Simulation summary

Calculations on ThTi₂O₆ (C2/c, No. 15) with r²SCAN yield a Pugh's ductility index (B/G) of 2.39, a vl of 6.52 km/s, a speed of sound (transverse waves) of 3.38 km/s, a mean sound velocity vm of 3.78 km/s, a Debye temperature θD of 489 K and a κ_min of 1.4 W/(m K).
Calculations on La₅YN₅ (C2/m, No. 12) with r²SCAN (remark: metallic, and in good metals electrons carry most of the heat) yield a Pugh's ductility index (B/G) of 1.63, a vl of 5.36 km/s, a speed of sound (transverse waves) of 3.11 km/s, a mean sound velocity vm of 3.46 km/s, a Debye temperature θD of 383 K and a κ_min of 0.89 W/(m K).
Calculations on Mg₂Ag₃Zn (Cmmm, No. 65) with r²SCAN (remark: metallic, and in good metals electrons carry most of the heat) yield a Pugh's ductility index (B/G) of 2.42, a vl of 4.15 km/s, a speed of sound (transverse waves) of 2.14 km/s, a mean sound velocity vm of 2.40 km/s, a Debye temperature θD of 277 K and a κ_min of 0.71 W/(m K).
Calculations on chalcopyrite Ga₀.₅Al₀.₅As (I4̄2d, No. 122) with r²SCAN yield a Pugh's ductility index (B/G) of 1.61, a vl of 5.50 km/s, a speed of sound (transverse waves) of 3.21 km/s, a mean sound velocity vm of 3.56 km/s, a Debye temperature θD of 373 K and a κ_min of 0.82 W/(m K).
With r2SCAN+rVV10, we obtain for C₅H₅ClCuN₂O₃ (C2/c, No. 15) a Pugh's ductility index (B/G) of 2.30, a vl of 4.14 km/s, a speed of sound (transverse waves) of 2.17 km/s, a mean sound velocity vm of 2.43 km/s, a Debye temperature θD of 331 K and a κ_min of 0.99 W/(m K).
With r²SCAN, we obtain for pyrochlore Nd₂Ru₂O₇ a Pugh's ductility index (B/G) of 2.34, a vl of 6.64 km/s, a speed of sound (transverse waves) of 3.47 km/s, a mean sound velocity vm of 3.88 km/s, a Debye temperature θD of 495 K and a κ_min of 1.4 W/(m K).
Calculations on VIrSi (P6̄m2, No. 187) with r²SCAN (remark: metallic, and in good metals electrons carry most of the heat) yield a Pugh's ductility index (B/G) of 2.38, a vl of 5.48 km/s, a speed of sound (transverse waves) of 2.84 km/s, a mean sound velocity vm of 3.18 km/s, a Debye temperature θD of 397 K and a κ_min of 1.1 W/(m K).
Calculations on Hf₃Fe₄P₄ (Immm, No. 71) with r²SCAN (remark: metallic, and in good metals electrons carry most of the heat) yield a Pugh's ductility index (B/G) of 1.92, a vl of 5.44 km/s, a speed of sound (transverse waves) of 3.02 km/s, a mean sound velocity vm of 3.36 km/s, a Debye temperature θD of 416 K and a κ_min of 1.1 W/(m K).
With r²SCAN, we obtain for Ti2CuSi2 (C2/m) (remark: metallic, and in good metals electrons carry most of the heat) a Pugh's ductility index (B/G) of 1.83, a vl of 7.36 km/s, a speed of sound (transverse waves) of 4.14 km/s, a mean sound velocity vm of 4.60 km/s, a Debye temperature θD of 567 K and a κ_min of 1.5 W/(m K).
With r²SCAN, we obtain for La4Mg3Ni2 (P2/m) (remark: metallic, and in good metals electrons carry most of the heat) a Pugh's ductility index (B/G) of 2.70, a vl of 3.30 km/s, a speed of sound (transverse waves) of 1.64 km/s, a mean sound velocity vm of 1.84 km/s, a Debye temperature θD of 183 K and a κ_min of 0.41 W/(m K).
Calculations on SrLa₈Ir₄ (C2/m, No. 12) with r²SCAN (remark: metallic, and in good metals electrons carry most of the heat) yield a Pugh's ductility index (B/G) of 2.72, a vl of 2.69 km/s, a speed of sound (transverse waves) of 1.34 km/s, a mean sound velocity vm of 1.50 km/s, a Debye temperature θD of 135 K and a κ_min of 0.27 W/(m K).
Calculations on ZnSn₂F₆ (P2₁/c, No. 14) with r²SCAN yield a Pugh's ductility index (B/G) of 1.55, a vl of 2.21 km/s, a speed of sound (transverse waves) of 1.30 km/s, a mean sound velocity vm of 1.44 km/s, a Debye temperature θD of 163 K and a κ_min of 0.39 W/(m K).
Calculations on La2Ir4SnSb3 (P-4m2) with r²SCAN (remark: metallic, and in good metals electrons carry most of the heat) yield a Pugh's ductility index (B/G) of 3.85, a vl of 4.05 km/s, a speed of sound (transverse waves) of 1.78 km/s, a mean sound velocity vm of 2.01 km/s, a Debye temperature θD of 214 K and a κ_min of 0.54 W/(m K).
Calculations on ScAuGe (P6₃mc, No. 186) with r²SCAN (remark: metallic, and in good metals electrons carry most of the heat) yield a Pugh's ductility index (B/G) of 2.21, a vl of 4.39 km/s, a speed of sound (transverse waves) of 2.33 km/s, a mean sound velocity vm of 2.61 km/s, a Debye temperature θD of 293 K and a κ_min of 0.72 W/(m K).
Calculations on Ba₈Pt₃P (R3̄m, No. 166) with r2SCAN+rVV10 (remark: metallic, and in good metals electrons carry most of the heat) yield a Pugh's ductility index (B/G) of 2.64, a vl of 2.14 km/s, a speed of sound (transverse waves) of 1.07 km/s, a mean sound velocity vm of 1.20 km/s, a Debye temperature θD of 100 K and a κ_min of 0.19 W/(m K).
Calculations on NiGa₂Se₄ (P1, No. 1) with r²SCAN yield a Pugh's ductility index (B/G) of 2.24, a vl of 3.63 km/s, a speed of sound (transverse waves) of 1.92 km/s, a mean sound velocity vm of 2.14 km/s, a Debye temperature θD of 222 K and a κ_min of 0.50 W/(m K).